{"formula": "ThAsBr", "sg": "Pmmn", "xc": "r²SCAN+rVV10", "unit cell volume (Z = 2) [Å³]": 198.8, "volume per atom [Å³]": 33.14}
{"formula": "In2BAlAs4", "sg": "P3m1", "xc": "PET-OMat-S (machine-learned potential)", "unit cell volume [Å³]": 192.5, "number of atoms in the cell": 8}
{"formula": "LiVO3", "sg": "C2/c", "xc": "MACE-MPA-0 (machine-learned potential)", "unit cell volume (Z = 8) [Å³]": 658.4}
{"formula": "CaNiP2O7", "sg": "P-1", "xc": "r²SCAN+U", "unit cell volume (22 atoms) [Å³]": 248.8, "volume per atom [Å³]": 11.31}